Computed values

When SrCeCuO4 in I4mm is calculated with SevenNet-l3i5 (machine-learned potential), the unit cell volume is 187.2 Å³ and the number of formula units Z is 2. We ran HSE06 on Zr6CrSb2 in P-62m and found that its volume of the conventional unit cell (9 atoms) is 191.8 Å³. When Sr3Al2Si2 in Immm is calculated with r2SCAN, the unit-cell volume (14 atoms) is 391.6 Å³. When FeIr9Cu2 in P4/mmm is calculated with PET-OMat-S (machine-learned potential), the unit cell volume (12 atoms) is 167.3 Å³.